DFT results

| crystal | symmetry | method | result |
|---|---|---|---|
| LaAgGa<sub>6</sub> intermetallic | P4/mmm, tetragonal | r2SCAN | volume of the unit cell 158.1 Å³; number of atoms in the cell 8 |
| CuGaW<sub>2</sub>O<sub>8</sub> (copper gallium tungsten oxide) | P2, monoclinic | PET-MAD-S 1.6 (machine-learned potential) | unit-cell volume 128.5 Å³; number of atoms in the cell 12 |